DFT results

BLYP predicts that orthorhombic NaSe [Immm, no. 71] has a unit cell volume of 219.3 Å³ and a number of atoms in the cell of 8. DFT (PBEsol) predicts that cubic FeAs [F4̄3m, no. 216] has a unit cell volume (8 atoms) of 138.5 Å³.